Calculated properties

Boltzmann equation in r2SCAN gives In₂Ba₃Te₂S₄ (Imm2) (temperature: 300) a direction-averaged lattice contribution to the thermal conductivity at 300 K from Boltzmann transport theory at the r2SCAN level of 0.99 W m-1 K-1, a lowest directional κL at 300 K (r2SCAN, phonon BTE) of 0.65 W m-1 K-1, a ratio of maximum to minimum directional lattice thermal conductivity at 300 K from the Boltzmann transport equation with the r2SCAN functional of 2.36, a mean relative phonon linewidth at 300 K (BTE, r2SCAN) of 3.20 % and a r2SCAN BTE coherent share of κ_lat at 300 K of 11.86 %.
Boltzmann equation in r2SCAN+rVV10 gives AlAgSe₂ (Pna2₁) (temperature: 300) a direction-averaged lattice contribution to the thermal conductivity at 300 K from Boltzmann transport theory at the r2SCAN level of 0.61 W m-1 K-1, a lowest directional κL at 300 K (r2SCAN, phonon BTE) of 0.51 W m-1 K-1, a ratio of maximum to minimum directional lattice thermal conductivity at 300 K from the Boltzmann transport equation with the r2SCAN functional of 1.34, a mode-averaged phonon linewidth normalized by frequency at 300 K in r2SCAN with van der Waals corrections of 4.4 % and a proportion of κ_lat due to interband phonon tunnelling at 300 K (r2SCAN with vdW interactions) of 22 %.
Boltzmann equation in r2SCAN predicts that WAl₂O₆ (P4₂/mnm) (temperature: 300, grain: 20) has a direction-averaged lattice contribution to the thermal conductivity at 300 K from Boltzmann transport theory at the r2SCAN level of 14.08 W m-1 K-1, a lowest directional κL at 300 K (r2SCAN, phonon BTE) of 12.93 W m-1 K-1, a ratio of maximum to minimum directional lattice thermal conductivity at 300 K from the Boltzmann transport equation with the r2SCAN functional of 1.13, a mean relative phonon linewidth at 300 K (BTE, r2SCAN) of 1.43 %, a r2SCAN BTE coherent share of κ_lat at 300 K of 4.18 % and a mean phonon thermal conductivity κph at 300 K and 20 nm grain size calculated with the r2SCAN functional of 5.2 W m-1 K-1.
Boltzmann equation in r2SCAN predicts that Hf2ZrO6 (Imma) (temperature: 300) has a direction-averaged lattice contribution to the thermal conductivity at 300 K from Boltzmann transport theory at the r2SCAN level of 12.00 W m-1 K-1, a κ_lat along the lowest-conductivity axis (T = 300 K, r²SCAN) of 5.58 W m-1 K-1, a ratio of the largest to the smallest principal lattice thermal conductivity at 300 K calculated with r2SCAN of 2.8, a mean fractional phonon linewidth ⟨Γ/ω⟩ at T = 300 K from r²SCAN of 1.7 % and a r2SCAN BTE coherent share of κ_lat at 300 K of 3.95 %.
Boltzmann equation in r2SCAN gives chalcopyrite BeSiN₂ (temperature: 300, grain: 2) a direction-averaged lattice contribution to the thermal conductivity at 300 K from Boltzmann transport theory at the r2SCAN level of 179.11 W m-1 K-1, a lowest directional κL at 300 K (r2SCAN, phonon BTE) of 166.27 W m-1 K-1, a ratio of maximum to minimum directional lattice thermal conductivity at 300 K from the Boltzmann transport equation with the r2SCAN functional of 1.23, a mean relative phonon linewidth at 300 K (BTE, r2SCAN) of 0.15 %, a r2SCAN BTE coherent share of κ_lat at 300 K of 0.35 % and a κl,avg at T = 300 K and grain size d = 2 nm from r²SCAN Boltzmann transport calculations of 4.36 W m-1 K-1.
Boltzmann equation in r2SCAN predicts that BeGeN₂ (Pna2₁) (temperature: 300) has a direction-averaged lattice contribution to the thermal conductivity at 300 K from Boltzmann transport theory at the r2SCAN level of 68.01 W m-1 K-1, a κ_lat along the lowest-conductivity axis (T = 300 K, r²SCAN) of 66.0 W m-1 K-1, a ratio of maximum to minimum directional lattice thermal conductivity at 300 K from the Boltzmann transport equation with the r2SCAN functional of 1.05, a mean relative phonon linewidth at 300 K (BTE, r2SCAN) of 0.24 % and a r2SCAN BTE coherent share of κ_lat at 300 K of 0.22 %.
Boltzmann equation in r2SCAN gives LuAgMgTe3 (P63mc) (temperature: 300) a direction-averaged lattice contribution to the thermal conductivity at 300 K from Boltzmann transport theory at the r2SCAN level of 1.00 W m-1 K-1, a lowest directional κL at 300 K (r2SCAN, phonon BTE) of 0.69 W m-1 K-1, a ratio of maximum to minimum directional lattice thermal conductivity at 300 K from the Boltzmann transport equation with the r2SCAN functional of 1.67, a mean relative phonon linewidth at 300 K (BTE, r2SCAN) of 7.66 % and a r2SCAN BTE coherent share of κ_lat at 300 K of 11.99 %.